Calculated properties

N1 Y2 (I4_1/amd) / DFT-r2SCAN / unit cell volume (Z = 4) 249.8 Å³
In4 Ir1 La2 Pd1 (Amm2) / HSE12+SOC / unit cell volume 375.1 Å³ / number of formula units Z 2
Rb2TeBr3Cl3 (Cm) / r2SCAN+rVV10 / unit cell volume (Z = 2) 569.2 Å³ / volume per atom 31.62 Å³
Ca2 Ga3 Rh4 Zn1 (P-4m2) / DFT-r2SCAN / cell volume V 179.6 Å³ / number of formula units Z 1
C1 Ge1 Pb2 (P3m1) / DFT-HSE06 / volume of the conventional unit cell (12 atoms) 295.0 Å³ / volume per atom 24.58 Å³
Hg1 Mg1 S4 Zn2 (I-4) / r2SCANh / cell volume V 347.5 Å³ / number of formula units Z 2 / volume per atom 21.72 Å³
Ag2 Br2 Cd1 I2 (Pmn2_1) / r2SCAN+rVV10 / unit cell volume 472.4 Å³ / number of formula units Z 2
Te5 Zr1 (Cmcm) / r2SCAN+rVV10 / volume of the unit cell (Z = 4) 817.9 Å³